Computed values

| formula | space group | case | theory | remark | result |
|---|---|---|---|---|---|
| Ni2PdSe4 | P-1 | - | r²SCAN | - | average QTAIM charge of Ni 0.44 e; average QTAIM charge of Pd 0.26 e; average QTAIM charge of Se -0.29 e |
| Li2Ag4P6O18·2H2O | P-1 | - | r²SCAN | - | electric field gradient V_zz at Li 0.038 ×10²¹ V/m²; Li quadrupolar asymmetry parameter η_Q 0.84; Li quadrupolar coupling constant C_Q (absolute value) 0.037 MHz; highest nuclear quadrupole resonance frequency of lithium 0.020 MHz |
| tetragonal In1 Mg7 Sn2 | #139 | - | r²SCAN | - | electric field gradient V_zz at In -5.34 ×10²¹ V/m²; In quadrupolar asymmetry parameter η_Q 0.00; In quadrupolar coupling constant C_Q (absolute value) 99.7 MHz; highest nuclear quadrupole resonance frequency of indium 16.6 MHz; electric field gradient V_zz at Sn 5.19 ×10²¹ V/m²; Sn quadrupolar asymmetry parameter η_Q 0.00 |
| orthorhombic Cr1 In1 S4 Zn1 | #74 | - | HSE | - | calculated smallest direct gap 2.59 eV |
| tetragonal As5 Ba8 F1 | #82 | p-type carriers | HSE06 + SOC | - | Seebeck coefficient α for a doping density of 1e+18/cm³ at 900 K 673 uV/K; Seebeck coefficient α for a doping density of 1e+19/cm³ at 900 K 476 uV/K; Seebeck coefficient α for a doping density of 1e+20/cm³ at 900 K 282 uV/K; Seebeck coefficient α for a doping density of 1e+21/cm³ at 900 K 112 uV/K |
| hexagonal B1 K1 O3 Sr1 | #194 | - | r²SCAN | - | NN B–O separation 1.39 angstrom; NN Sr–O separation 2.50 angstrom; NN K–O separation 2.82 angstrom |
| half-Heusler titanium cobalt antimonide | - | substitutional arsenic on the antimony site (AsSb), in the growth environment that most promotes this defect | r2SCAN with HSE06 band edges | - | defect formation energy at mid-gap 0.22 eV |
| rhombohedral ordered In0.75Ga0.25As0.75Sb0.25 | #160 | - | HISS | - | calculated energy gap 0.74 eV |
| Ba3Rh8B6 | Fmmm | - | r²SCAN | - | heat of formation -0.53 eV atom⁻¹ |
| (311)-oriented cubic Ba6 Ce1 O8 surface | #225 | - | r²SCAN | - | γ_surf 0.71 J/m² |
| cubic La2 Mg1 Y1 | #225 | - | optB88-vdW | - | DOS near E_F (about ±0.2 eV) 1.356 states/eV per atom; average band velocity magnitude at E_F 2.881 10⁵ m/s |
| triclinic C15H19ClO3 | #2 | - | r2SCAN+rVV10 shifted to the HSE06 gap | - | refractive index n at 28° from [010] (λ = 589 nm) 1.54; principal refractive index at 589 nm (axis inclined 38° to c) 1.71; refractive index at 589 nm in a direction 51° from the a axis 1.80 |
| tetragonal Cu1 Pd1 Zn2 | #123 | - | r²SCAN | - | interband part of Im ε(ω) at a photon energy of 3 eV 8.2; interband part of Im ε(ω) at a photon energy of 5 eV 6.3 |
| wurtzite aluminum nitride | #186 | silicon-silicon pair (SiAl–SiAl) | HSE | - | (2+/0) charge transition level above the VBM 4.82 eV; (2+/0) charge transition level below the CBM 0.78 eV |
| ScZr2C2 | Immm | - | r²SCAN | - | NN Zr–C separation 2.25 angstrom; NN Sc–C separation 2.39 angstrom |
| V2AlC (0001) (P63/mmc) deposited on CaUO4 (01-12) (R-3m) | - | - | r2SCAN+rVV10 | - | minimum distance across the interface d_min 1.96 angstrom; interface dipole Δ 0.472 eV |
| trigonal As2 Ca1 Mg2 | #164 | - | HSE | - | calculated energy gap 1.91 eV |
| CsHg2Br5 | P21/m | - | r2SCAN+rVV10 | - | ΔE_hull 0.0 meV/atom; E_coh 2.16 eV atom⁻¹; density 5.75 g/cm3; E_form (SOC) -0.946 eV atom⁻¹ |
| monoclinic As1 Ca2 Sb1 Zn1 | #11 | at T = 300 K | r2SCAN+rVV10 | - | κ_ph 2.1 W m-1 K-1; κ_L (isotopically pure) 2.1 W m-1 K-1; κ_L at 100 nm grain size 1.5 W m-1 K-1; lattice thermal diffusivity 1.5 mm²/s; C_V per unit volume 1.45 MJ/(m³ K); heat-capacity-weighted anharmonic linewidth-to-frequency ratio in percent 2.2 |
| Sr0.5Pb0.5Zr0.75Hf0.25O3/Ca0.5Ba0.5ZrO3 heterojunction, strained to Ca0.5Ba0.5ZrO3 (001) | - | - | a dielectric-dependent hybrid + SOC | this method failed a lab check: barrier for electrons | conduction band lineup (Ca0.5Ba0.5ZrO3 measured from Sr0.5Pb0.5Zr0.75Hf0.25O3) -0.059 eV |
| BaSr2MgTe4 | P2/m | - | GGA-PBEsol | - | polycrystalline shear wave velocity 1.990 km s⁻¹; elastic-constant Debye temperature T_D 201.3 K |
| LaFe2Ge2 | I4/mmm | - | r²SCAN | - | electric field gradient V_zz at Ge 9.29 ×10²¹ V/m²; Ge quadrupolar asymmetry parameter η_Q 0.00; Ge quadrupolar coupling constant C_Q (absolute value) 44.0 MHz; highest nuclear quadrupole resonance frequency of germanium 7.34 MHz |
| hexagonal Al9 Ba1 Ir1 | #194 | - | r²SCAN | - | bulk modulus B 80 GPa |
| monoclinic O6 Pd1 V2 | #15 | - | r2SCAN + SOC | - | electronic band gap at the r2SCAN+SOC level 0.78 eV |